DFT results

| formula | symmetry | system | theory | remark | result |
|---|---|---|---|---|---|
| hexagonal Al5 Sn1 Sr5 | P-6m2, No. 187 | - | r²SCAN | - | volume 28.9 Å³/atom |
| monoclinic C8H8CuN6O4 | P2_1/c, No. 14 | - | r2SCAN+rVV10 | - | hole mass within layers 5.4 m_e; hole density of states mass 6.8 m_e; effective density of valence states at 300 K 4.4e+20 per cm³; distance to the next valence band of its spin 0.00 eV; distance to the valence top of the other spin 0.66 eV |
| triclinic CaPO3F·2H2O | P-1, No. 2 | electrons in the conduction band | HSE06+SOC | - | highest power factor over relaxation time (300 K) 3.0 ×10¹⁰ W/(m K² s); highest power factor over relaxation time (600 K) 8.4 ×10¹⁰ W/(m K² s); highest power factor over relaxation time (900 K) 15 ×10¹⁰ W/(m K² s) |
| tetragonal Mg30 Mn1 Nb1 O32 | P4/mmm, No. 123 | - | r2SCAN+U | - | electrons per atom (filled shells, Mn 3d) 5.2; band centre from the valence band top (filled shells, Mn 3d) -4.64 eV; electrons per atom (filled shells, Nb 4d) 3.9; band centre from the valence band top (filled shells, Nb 4d) -2.25 eV; electrons per atom (filled shells, O 2p) 5.5; band centre from the valence band top (filled shells, O 2p) -5.91 eV |
| cubic Pb1 Te2 | Pa-3, No. 205 | - | r2SCAN+rVV10 | - | gap slope with pressure -103 meV/GPa; theoretical gap slope with log volume 3.60 eV; theoretical least direct gap slope with log volume 4.90 eV; hydrostatic bulk modulus 35.0 GPa |
| C6H13Cl2Fe2NO11 | Cc | - | r2SCAN+U+rVV10 | - | shear modulus 7.4 GPa; Young's modulus 19.8 GPa; Poisson ratio 0.33; density 1.95 g/cm³; hydrostatic bulk modulus 18.8 GPa; universal anisotropy index 0.94 |
| Ca1 Fe2 P1 Si1 | - | slab cut parallel to the (100) plane, approximately 8 Å thick, with Sr on the outermost Ca sites | HSE06 | doubtful | work function 3.32 eV |
| hexagonal ordered MoTe1.5Se0.5 | P-6m2, No. 187 | - | r2SCAN+rVV10 shifted to the HSE06 gap | - | refractive index at 589 nm (across c) 5.51; refractive index at 589 nm (along c) 4.09 |
| BiSeI | P-3m1 | - | rev-vdW-DF2 | - | barrier to sliding, at the harder gap if there are two 3.47 meV/Å² |
| Li2TeI3Br3 | Cm | - | MVS | doubtful | mean electron effective mass 1.12 m_e |
| BePb3S4 | P-43m | - | r²SCAN | - | density 5.462 g/cm³; mean distance to the nearest neighbour 2.427 Å; lattice constant a 6.133 Å; mean distance from the Pb site to its 4 nearest neighbours 2.855 Å |
| ZnSn2F6 | P21/c | - | HSE06 | - | theoretical least direct gap 5.26 eV; theoretical band gap with spin-orbit coupling 5.08 eV; theoretical least direct gap with spin-orbit coupling 5.21 eV |
| rhombohedral F6 K4 Pb1 | R-3c, No. 167 | - | r²SCAN | - | bulk over shear modulus 3.37; longitudinal sound speed 3.11 km/s; transverse sound speed 1.43 km/s; mean sound speed 1.61 km/s; Debye temperature 179 K; minimum lattice thermal conductivity 0.46 W/(m K) |
| YZnPb | P63/mmc | - | PET-OMAD-S (machine-learned potential) | without LO-TO splitting | highest zone-center phonon frequency 190 cm-1 |
| tetragonal Ni9 Pd1 Sb2 | P4/mmm, No. 123 | - | r²SCAN | - | quadrupole coupling size (Sb) 3.25 MHz; highest NQR line (Sb) 0.976 MHz |
| monoclinic C7H4IN | P2_1/c, No. 14 | - | r2SCAN+rVV10 | - | distance to the next valence band 0.00 eV |
| monoclinic Ca1 O8 P2 Rb3 | C2/m, No. 12 | - | r²SCAN | - | energy above hull 30 meV/atom; cohesive energy 4.94 eV/atom; density 3.58 g/cm³ |
| orthorhombic Li2 O12 P3 Ti2 | Pbcn, No. 60 | - | r2SCAN+U | - | Curie Weiss temperature 183 K |
| rhombohedral ordered CdS0.4Se0.4Te0.2 | R3m, No. 160 | - | PET-MAD-S 1.6 (machine-learned potential) | - | volume 28.5 Å³/atom |
| D1a WNi4 | - | - | r²SCAN | - | states at the Fermi level 0.87 per eV per atom |
| monoclinic Na3 Pa1 Se6 U2 | C2/m, No. 12 | - | r2SCAN+rVV10 | - | sizes of spin moments (with spin-orbit coupling, Pa) 1.12 μB; sizes of spin moments (with spin-orbit coupling, U) 2.49 μB |
| triclinic Co1 I2 O3 Sb2 | P-1, No. 2 | - | r2SCAN+U+rVV10 | - | electron mass (at 9° from [1−10]) 0.72 m_e; electron mass (at 26° from [110]) 1.1 m_e; electron mass (at 10° from the normal to the ab plane) 4.0 m_e |
| monoclinic O2 S3 Sb2 Sr2 | C2/m, No. 12 | electrons in the conduction band | HSE06+SOC | - | Seebeck coefficient at 300 K (doping 1e+18 per cm³) -468 μV/K; Seebeck coefficient at 300 K (doping 1e+19 per cm³) -278 μV/K; Seebeck coefficient at 300 K (doping 1e+20 per cm³) -133 μV/K; Seebeck coefficient at 300 K (doping 1e+21 per cm³) -32 μV/K |
| hexagonal Cu1 Hf6 P2 | P-62m, No. 189 | - | r²SCAN | - | permittivity at 633 nm (ε1) 3.7; permittivity at 633 nm (ε2) 23 |